Mo3N2H [P63/mmc]; r²SCAN; crystal density 9.19 g/cc; decomposition energy ΔEd (compound minus competing phases) 20 meV atom⁻¹; cohesion energy 5.20 eV atom⁻¹; density of states at the Fermi energy 0.23 per eV per atom
Mo2AlRh [P4/mmm, No. 123]; r²SCAN; crystal density 9.069 g/cc; nearest-neighbor distance averaged over all atoms 2.574 Å; lattice constant a 3.640 Å; c-axis length 4.446 Å; avg. NN distance at the Al site (12 neighbors) 2.773 Å
LiTiGa6 [P4/mmm, No. 123]; r²SCAN; crystal density 6.18 g/cc; decomposition energy ΔEd (compound minus competing phases) 94 meV atom⁻¹; cohesion energy 3.14 eV atom⁻¹; density of states at the Fermi energy 0.42 per eV per atom
Cs2NaNbOH5 [I4mm, No. 107]; r²SCAN; crystal density 3.679 g/cc; nearest-neighbor distance averaged over all atoms 2.195 Å; lattice constant a 6.441 Å; c-axis length 8.764 Å; mean first-shell distance at the H site 2.049 Å
Ti5Nb5Si6 [Amm2, No. 38]; r²SCAN; crystal density 5.82 g/cc
Pt2SnSi2 [P63/mmc, No. 194]; r²SCAN; crystal density 10.64 g/cc; decomposition energy ΔEd (compound minus competing phases) -23 meV atom⁻¹; cohesion energy 5.37 eV atom⁻¹; density of states at the Fermi energy 0.27 per eV per atom
a-Si28.1Y7.5O58.7N5.8; a learned potential; density (d) 2.915 g/cc; number density 71.029 atoms/nm³; average coordination number of the cations 4.461
BaPbCr2O5 [Pnma]; r2SCAN+U; crystal density 7.48 g/cc; decomposition energy ΔEd (compound minus competing phases) 56 meV atom⁻¹
Pd3Te4 [R-3m, No. 166]; r2SCAN+rVV10; crystal density 8.46 g/cc; decomposition energy ΔEd (compound minus competing phases) 32 meV atom⁻¹; cohesion energy 3.67 eV atom⁻¹; density of states at the Fermi energy 0.38 per eV per atom
Ga15RuSi16O48 [Cm, No. 8]; r²SCAN; crystal density 4.29 g/cc; decomposition energy ΔEd (compound minus competing phases) 133 meV atom⁻¹; cohesion energy 5.65 eV atom⁻¹
TiTa2C3 [P-3m1, No. 164]; r²SCAN; crystal density 11.42 g/cc; decomposition energy ΔEd (compound minus competing phases) 21 meV atom⁻¹; cohesion energy 8.04 eV atom⁻¹; density of states at the Fermi energy 0.29 per eV per atom
amorphous Si53Mg30Sc17 oxide; a learned potential; density (d) 2.726 g/cc; number density 77.125 atoms/nm³; average coordination number of the cations 4.534
Ba2Cu2IrO6 [R-3m]; r²SCAN; crystal density 7.34 g/cc
Sr2Hf7O16 [R-3, No. 148]; r2SCAN+rVV10; crystal density 8.99 g/cc; decomposition energy ΔEd (compound minus competing phases) 6 meV atom⁻¹; cohesion energy 7.65 eV atom⁻¹
Mg4MnO5 [R-3m]; r2SCAN+U; crystal density 4.00 g/cc; decomposition energy ΔEd (compound minus competing phases) 11 meV atom⁻¹
Cu3AsTe4 [I-42m, No. 121]; r²SCAN; crystal density 6.08 g/cc; decomposition energy ΔEd (compound minus competing phases) 7 meV atom⁻¹; cohesion energy 3.02 eV atom⁻¹; density of states at the Fermi energy 0.29 per eV per atom
GeRuSiO6 [P-421m, No. 113]; r²SCAN; crystal density 5.95 g/cc; decomposition energy ΔEd (compound minus competing phases) 75 meV atom⁻¹; cohesion energy 5.48 eV atom⁻¹; density of states at the Fermi energy 0.12 per eV per atom
Cu2MnAl Heusler alloy; r²SCAN; crystal density 6.74 g/cc; decomposition energy ΔEd (compound minus competing phases) -5 meV atom⁻¹; cohesion energy 3.88 eV atom⁻¹; density of states at the Fermi energy 0.30 per eV per atom [measured: density 6.55 g/cm³ (bcc, 298 K)]
MgSrCu2 [P63/mmc, No. 194]; GGA-PBEsol; crystal density 4.441 g/cc; nearest-neighbor distance averaged over all atoms 2.697 Å; lattice constant a 4.434 Å; c-axis length 10.50 Å; avg. NN distance at the Sr site (8 neighbors) 3.301 Å
a-Al-Si-B-O (cation ratio Al:Si:B = 50:34:16); r2SCAN+rVV10 (remark: a learned potential made the glass); volumetric mass density 2.56 g/cc
Sc8C3As2 [C2/m, No. 12]; r²SCAN; crystal density 3.61 g/cc
ScMoO4 [P-1, No. 2], non-spin-polarized; r²SCAN; crystal density 4.95 g/cc; cohesion energy 6.31 eV atom⁻¹
Si2TeSe3 [C2, No. 5]; r2SCAN+rVV10; crystal density 4.22 g/cc; decomposition energy ΔEd (compound minus competing phases) 16 meV atom⁻¹; cohesion energy 3.76 eV atom⁻¹
SmZnPO [R-3m]; r2SCAN+rVV10; crystal density 6.38 g/cc; decomposition energy ΔEd (compound minus competing phases) -89 meV atom⁻¹